DFT results

Co<sub>5</sub>Be<sub>3</sub>GeSi (space group R3m, No. 160) was studied in a learned potential, quasi-harmonic to first order, on a structure that the potential relaxed and DFT didn't, where its average linear thermal expansion coefficient at 300 K (machine-learning potential) equals 9.7 ppm/°C, its mean α<sub>L</sub> (ML potential, 300–1000 K) equals 11.1 ppm/°C, its MLIP-predicted mode-averaged Gruneisen parameter at T = 300 K equals 1.68, its α<sub>V</sub> K<sub>T</sub> (300 K, ML potential) equals 5.95 MPa/K, its axial thermal expansivity along a at T = 300 K using a machine-learned force field equals 9.7 ppm/°C and its linear thermal expansion coefficient along the b axis at 300 K from a machine-learned potential equals 9.7 ppm/°C.

Within a learned potential, quasi-harmonic to first order, on a structure that the potential relaxed and DFT didn't, Li5Zn2Ni3In5O15 (space group Imm2) is found to have an average linear thermal expansion coefficient at 300 K (machine-learning potential) of 11.4 ppm/°C, a mean α<sub>L</sub> (ML potential, 300–1000 K) of 13.1 ppm/°C, a MLIP-predicted mode-averaged Gruneisen parameter at T = 300 K of 1.47, an α<sub>V</sub> K<sub>T</sub> (300 K, ML potential) of 4.84 MPa/K, an axial thermal expansivity along a at T = 300 K using a machine-learned force field of 12.3 ppm/°C and a linear thermal expansion coefficient along the b axis at 300 K from a machine-learned potential of 10.7 ppm/°C.

Within a learned potential, quasi-harmonic to first order, on a structure that the potential relaxed and DFT didn't, Mg(BF<sub>4</sub>)F (space group C2/c, No. 15) is found to have an average linear thermal expansion coefficient at 300 K (machine-learning potential) of 24.9 ppm/°C, a MLIP-predicted mode-averaged Gruneisen parameter at T = 300 K of 0.66 and an α<sub>V</sub> K<sub>T</sub> (300 K, ML potential) of 1.65 MPa/K.